Task: estimate the r2SCAN+rVV10 result for R-3c Al2O3(01-12) on R-3m SrCN2(11-20).
Answer: work of separation 1.21 J/m², shortest distance across 1.93 Å and interface dipole 1.91 eV

Task: estimate the r2SCAN+rVV10 result for RbTmO₂(101̄4) on a Cu₂GeS₃(010) substrate.
Answer: work of separation 0.83 J/m², shortest distance across 1.78 Å and interface dipole -2.41 eV

Q: What does r2SCAN+rVV10 give for RuO₂(110) on a HgCdTe₂(001) [zincblende (100)] substrate (remark: this method failed a lab check: work of separation)?
A: The work of separation is 0.60 J/m².

Task: estimate the r2SCAN+rVV10 result for Im-3m W(100) on Pm-3m BaZrO3(100) (remark: this method failed a lab check: work of separation).
Answer: work of separation 2.55 J/m²

Q: What does r2SCAN+rVV10 give for P4/nmm SrTiN2(001) on P-4m2 InGaP2(100) [zincblende (110)]?
A: The work of separation is 0.89 J/m², the shortest distance across is 2.24 Å and the interface dipole is -2.25 eV.

Task: estimate the r2SCAN+rVV10 result for CaCO₃(213̄4) on a SiC(110) [F4̄3m] substrate.
Answer: work of separation 1.11 J/m², shortest distance across 1.75 Å and interface dipole -1.19 eV

Task: estimate the r2SCAN+rVV10 result for ZrS₂(0001) on a HfSe₃(001) substrate.
Answer: work of separation 0.27 J/m², shortest distance across 3.46 Å and interface dipole 0.16 eV

Task: estimate the r2SCAN+rVV10 result for Ba₃As₁₄(011) on a hexagonal CdSe(101̄0) substrate.
Answer: work of separation 0.32 J/m², shortest distance across 2.59 Å and interface dipole -0.31 eV

Task: estimate the r2SCAN+rVV10 result for Fm-3m CoSi2(110) on Fd-3m PrMg2(110).
Answer: work of separation 2.73 J/m², shortest distance across 2.49 Å and contact potential 1.38 eV

Q: What does r2SCAN+rVV10 give for rhombohedral Al₂O₃(0001) on a SrZn₂P₂(0001) substrate?
A: The work of separation is 1.15 J/m², the shortest distance across is 2.03 Å and the interface dipole is -0.563 eV.

Q: What does r2SCAN+rVV10 give for TiH₂(101) on a Sr₃Ti₂O₇(001) substrate (remark: this method failed a lab check: work of separation)?
A: The work of separation is 0.96 J/m².

Q: What does r2SCAN+rVV10 give for RuAl(110)/rutile-structured MgF₂(101) (remark: this method failed a lab check: a work of adhesion's change between two substrates)?
A: The work of separation is 0.57 J/m², the work of adhesion (at most twice the metal's surface energy) is 0.57 J/m² and the contact angle is 142 degrees.

Task: estimate the r2SCAN+rVV10 result for Cu₃Al(001) on an AlN(112̄0) substrate, lattice match 2 (remark: this method failed a lab check: work of separation).
Answer: work of separation 1.68 J/m²

Q: What does r2SCAN+rVV10 give for CdTe(110) on a Ba₂CaWO₆(112) substrate?
A: The work of separation is 0.696 J/m², the shortest distance across is 2.17 Å and the interface dipole is 0.943 eV.

Q: What does r2SCAN+rVV10 give for rhombohedral Al₂O₃(011̄2) on a Ba₂ZnN₂(110) substrate?
A: The work of separation is 1.20 J/m², the shortest distance across is 1.91 Å and the interface dipole is 1.93 eV.

Task: estimate the r2SCAN+rVV10 result for LaMg₃(100) on an AgInO₂(011̄2) substrate (remark: this method failed a lab check: work of separation).
Answer: work of separation 3.16 J/m²